First-principles data

- LaNi2GeSb (space group P4/nmm, No. 129): PBEsol+DMFT electronic heat capacity coefficient γ 6.790 mJ/(mol K²)
- TiIr5 (space group F-43m), on the lattice of TiCo5: PBEsol+DMFT electronic heat capacity coefficient γ 13.980 mJ/(mol K²)
- Ti-Mn-Pd-Cd compound TiMnPdCd (space group Pmmm, No. 47), (010) biaxial strain, ε = -1.5%: PBEsol+DMFT electronic heat capacity coefficient γ 43.04 mJ/(mol K²)
- La-Ru-Au compound La8RuAu2 (space group C2/m, No. 12): r2SCAN energy above hull 53 meV/atom, cohesive energy 4.46 eV/atom, states at Fermi level 0.97 per eV per atom, unenhanced Sommerfeld coefficient 25.1 mJ/(mol K²), density 7.77 g/cm³, formation energy with spin-orbit coupling -0.414 eV/atom